Computed values

At the r2SCAN meta-GGA level, KTl intermetallic (Cmce) shows an occupation n_3p per K atom of 6.0, a potassium 3p band centre (filled states only, valence band top at zero) of -15.64 eV, an occupation n_6s per Tl atom of 1.5, a thallium 6s band centre (filled states only, valence band top at zero) of -5.80 eV, an occupation n_6p per Tl atom of 2.1 and a thallium 6p band centre (filled states only, valence band top at zero) of -1.44 eV. According to r2SCAN meta-GGA, lanthanum cerium actinium nitride (La₂Ce₃AcN₆) (C2/m) has an occupation n_4f per Ce atom of 1.0, an occupied Ce 4f band center relative to the Fermi level of -1.06 eV, an occupation n_6d per Ac atom of 1.4, an occupied Ac 6d band center relative to the Fermi level of -2.40 eV, an occupation n_5f per Ac atom of 0.3 and an occupied Ac 5f band center relative to the Fermi level of -2.54 eV. According to r2SCAN meta-GGA, lanthanum ruthenium rhodium phosphide (La₂RuRh₃P₄) (P4̄m2) has an occupation n_4d per Rh atom of 8.2, an occupied Rh 4d band center relative to the Fermi level of -3.41 eV, an occupation n_3p per P atom of 3.5 and an occupied P 3p band center relative to the Fermi level of -4.57 eV. According to r2SCAN+rVV10, barium lanthanum indium sulfide (Ba₂LaInS₅) (Cmc2₁) has an occupation n_5p per Ba atom of 6.0, a barium 5p band centre (filled states only, valence band top at zero) of -11.57 eV, an occupation n_5d per La atom of 1.8, an occupation n_4f per La atom of 0.2, a lanthanum 4f band centre (filled states only, valence band top at zero) of -0.78 eV and an occupation n_5s per In atom of 1.0. According to r2SCAN meta-GGA, Sm(SeO3)Cl (Pnma) has an occupation n_2p per O atom of 4.8 and an oxygen 2p band centre (filled states only, valence band top at zero) of -2.30 eV. According to r2SCAN meta-GGA, Ca₃NiZn₂ intermetallic (Pnma) has an occupation n_3d per Ni atom of 9.2, an occupied Ni 3d band center relative to the Fermi level of -1.64 eV, an occupation n_3d per Zn atom of 10 and an occupied Zn 3d band center relative to the Fermi level of -7.35 eV. According to r2SCAN meta-GGA, AcCaAsH₂ (Cmcm) has an occupation n_6d per Ac atom of 1.9, an occupation n_5f per Ac atom of 0.4, an actinium 5f band centre (filled states only, valence band top at zero) of -2.93 eV, an occupation n_4s per As atom of 1.6, an arsenic 4s band centre (filled states only, valence band top at zero) of -10.02 eV and an occupation n_4p per As atom of 4.4. According to r2SCAN meta-GGA, Pd2Cu5Au2 (C2/m) has an occupation n_4d per Pd atom of 9.5, an occupied Pd 4d band center relative to the Fermi level of -2.66 eV, an occupation n_3d per Cu atom of 9.8, an occupied Cu 3d band center relative to the Fermi level of -2.51 eV, an occupation n_5d per Au atom of 9.7 and an occupied Au 5d band center relative to the Fermi level of -4.76 eV. At the r2SCAN meta-GGA level, CaAc2IrO6 (P21/c) shows an occupation n_2p per O atom of 4.9 and an oxygen 2p band centre (filled states only, valence band top at zero) of -3.72 eV. At the r2SCAN meta-GGA level, FeNi₅Cu₂ intermetallic (I4/mmm) shows an occupation n_3d per Fe atom of 6.6, an occupied Fe 3d band center relative to the Fermi level of -3.62 eV, an occupation n_3d per Ni atom of 8.8, an occupied Ni 3d band center relative to the Fermi level of -2.18 eV, an occupation n_3d per Cu atom of 9.8 and an occupied Cu 3d band center relative to the Fermi level of -3.01 eV. At the r2SCAN meta-GGA level, IrAsO₄ (I4₁md) shows an occupation n_5d per Ir atom of 6.9, an occupied Ir 5d band center relative to the Fermi level of -3.16 eV, an occupation n_4s per As atom of 0.9, an occupied As 4s band center relative to the Fermi level of -11.23 eV, an occupation n_4p per As atom of 1.2 and an occupied As 4p band center relative to the Fermi level of -8.20 eV. At the r2SCAN meta-GGA level, FePd₈In₂ intermetallic (Immm) shows an occupation n_3d per Fe atom of 6.3, an occupied Fe 3d band center relative to the Fermi level of -4.05 eV, an occupation n_4d per Pd atom of 9.4, an occupied Pd 4d band center relative to the Fermi level of -2.64 eV, an occupation n_5s per In atom of 1.2 and an occupied In 5s band center relative to the Fermi level of -5.87 eV. According to r2SCAN meta-GGA, Ti₄NbCo₃ intermetallic (Pmmm) has an occupation n_3d per Ti atom of 2.9, an occupied Ti 3d band center relative to the Fermi level of -1.89 eV, an occupation n_4d per Nb atom of 4.7, an occupied Nb 4d band center relative to the Fermi level of -1.67 eV, an occupation n_3d per Co atom of 7.8 and an occupied Co 3d band center relative to the Fermi level of -2.35 eV. According to r2SCAN meta-GGA, Sc₃CSbN (P3̄m1) has an occupation n_3d per Sc atom of 1.7, an occupied Sc 3d band center relative to the Fermi level of -2.49 eV, an occupation n_2p per C atom of 3.5, an occupied C 2p band center relative to the Fermi level of -1.23 eV, an occupation n_5s per Sb atom of 1.7 and an occupied Sb 5s band center relative to the Fermi level of -9.74 eV. At the r2SCAN meta-GGA level, rubidium barium bismuth oxide (RbBa₂BiO₅) (Immm) shows an occupation n_6p per Bi atom of 1.1, a bismuth 6p band centre (filled states only, valence band top at zero) of -3.30 eV, an occupation n_2p per O atom of 5.2 and an oxygen 2p band centre (filled states only, valence band top at zero) of -1.24 eV. At the r2SCAN meta-GGA level, Ir2CoSi (Cmcm) shows an occupation n_5d per Ir atom of 8.1, an occupied Ir 5d band center relative to the Fermi level of -3.60 eV, an occupation n_3d per Co atom of 7.6, an occupied Co 3d band center relative to the Fermi level of -2.65 eV, an occupation n_3p per Si atom of 2.8 and an occupied Si 3p band center relative to the Fermi level of -5.59 eV.